First-principles data

With r2SCAN, we obtain for tetragonal SrMgIn3 (I-4m2) an unscreened intraband plasma energy of 4.26 eV, an unscreened plasma energy (minimum over polarisation directions) of 3.10 eV, a lowest-energy plasmon of 11.06 eV, an αs (opaque sample) of 42 %, a daylight transmission at 10 nm thickness of 18 % and a width of the photon-energy range with hyperbolic dispersion of 0.30 eV.
With r2SCAN, we obtain for orthorhombic La2ZnAl (Pmm2) an unscreened intraband plasma energy of 2.79 eV, an unscreened plasma energy (minimum over polarisation directions) of 2.14 eV, a lowest-energy plasmon of 12.15 eV, a plasmonic quality factor −ε1/ε2 at 633 nm of 0.24, an αs (opaque sample) of 38 % and a daylight transmission at 10 nm thickness of 19 %.
With r2SCAN, we obtain for YPd2Sn2 (I4/mmm) an unscreened intraband plasma energy of 5.39 eV, an unscreened plasma energy (minimum over polarisation directions) of 4.83 eV, a lowest-energy plasmon of 12.60 eV, a plasmonic quality factor −ε1/ε2 at 633 nm of 0.30, an αs (opaque sample) of 42 % and a daylight transmission at 10 nm thickness of 44 %.
With r2SCAN, we obtain for trigonal Hf4Ge2CN (P-3m1) an unscreened intraband plasma energy of 5.46 eV, an unscreened plasma energy (minimum over polarisation directions) of 4.01 eV, a lowest-energy plasmon of 19.53 eV, a plasmonic quality factor −ε1/ε2 at 633 nm of 0.05, an αs (opaque sample) of 41 % and a daylight transmission at 10 nm thickness of 27 %.
Calculations on monoclinic Ag2Ga5Al5 (C2/m) with r2SCAN yield an unscreened intraband plasma energy of 7.16 eV, an unscreened plasma energy (minimum over polarisation directions) of 5.51 eV, a lowest-energy plasmon of 13.71 eV, a plasmonic quality factor −ε1/ε2 at 633 nm of 1.5, an αs (opaque sample) of 15 % and a daylight transmission at 10 nm thickness of 11 %.
Calculations on rhombohedral Y2Mg2Cu15 (R-3m) with r2SCAN yield an unscreened intraband plasma energy of 5.00 eV, an unscreened plasma energy (minimum over polarisation directions) of 4.93 eV, a lowest-energy plasmon of 12.05 eV, a plasmonic quality factor −ε1/ε2 at 633 nm of 1.0, an αs (opaque sample) of 24 % and a daylight transmission at 10 nm thickness of 36 %.
With r²SCAN+rVV10, we obtain for orthorhombic CaLaSb4 (Cmmm) an unscreened intraband plasma energy of 5.65 eV, an unscreened plasma energy (minimum over polarisation directions) of 1.40 eV, a lowest-energy plasmon of 12.57 eV, a plasmonic quality factor −ε1/ε2 at 633 nm of 0.37 and an αs (opaque sample) of 39 %.
Calculations on cubic Ca12Cu6Al (Im-3) with r2SCAN yield an unscreened intraband plasma energy of 2.28 eV, a lowest-energy plasmon of 10.11 eV, a plasmonic quality factor −ε1/ε2 at 633 nm of 0.74, an αs (opaque sample) of 34 %, a daylight transmission at 10 nm thickness of 44 % and an average interband ε₂ between 800 and 2500 nm of 39.